Computed values

Crystal & Space group & System & Method & Mean IS (vs. InSb) [mm/s] \\
\hline
orthorhombic Sb$_4$TeY$_5$ & Immm & 121Sb Mössbauer spectrum & r²SCAN+rVV10 & 1.58 \\